Computed values

crystal; symmetry; theory; remark; result
InAlBa2O5; Fmm2; HLE16; -; "average high-frequency dielectric constant 3.469; static refractive index n(0) averaged over directions 1.863"
K6OTe2; P-3m1; DFT (PBEsol); -; "average high-frequency dielectric constant 4.099; average lattice thermal conductivity at 300 K 0.728 W m⁻¹ K⁻¹; κph(300 K) perpendicular to the c axis 0.716 W m⁻¹ K⁻¹; lattice thermal conductivity in the c direction at 300 K 0.752 W m⁻¹ K⁻¹; isotropic average of the lattice thermal conductivity tensor at 300 K in the absence of isotopic disorder 0.730 W m⁻¹ K⁻¹; static refractive index n(0) averaged over directions 2.025"
LiK2Sb; F-43m; DFT (PBEsol); doubtful; "average high-frequency dielectric constant 7.616; static refractive index n(0) averaged over directions 2.760"
Zn3MgS3Se; Amm2; DFT (PBEsol); -; "average high-frequency dielectric constant 5.863; static refractive index n(0) averaged over directions 2.421"